* cubic Mn₄FeRu₃Ni₄Sn₄ (P-43m): DFT (r2SCAN) D_calc 9.367 g/cm^3, average distance from each atom to its closest neighbor 2.624 Å, cell parameter a 6.113 Å, mean distance between the tin site and the 14 closest atoms 2.823 Å
* trigonal Cd₅ZnSe₆ (P3m1): DFT (PBEsol) mean atomic volume 27 Å3/atom